Compound	Symmetry	Functional	Remark	Result
calcium aluminum silicon nitride (CaAlSiN3)	P21, No. 4	vdW-DF-cx	doubtful: it includes the strain energy of another functional's geometry	ΔHf -1.49 eV atom⁻¹
dicalcium germanate (Ca2GeO4)	Fddd, No. 70	DFT (r2SCAN)	-	calculated smallest direct gap 4.395 eV
Al8Cr2Cu3Mn6Si10	I4/mmm, No. 139	DFT (r2SCAN)	-	V/N 12.0 Å³/atom
AlGa2InS6	Cm, No. 8	MACE-MPA-0+D3(BJ) (machine-learned potential)	-	Hill shear modulus 31.48 GPa; VRH-averaged elastic modulus E 82.51 GPa; Poisson's ratio (Hill) 0.310; longitudinal acoustic velocity (polycrystalline average) 5.405 km s⁻¹; transverse sound velocity vt of the polycrystalline aggregate 2.835 km s⁻¹; Debye characteristic temperature from elastic data 347.3 K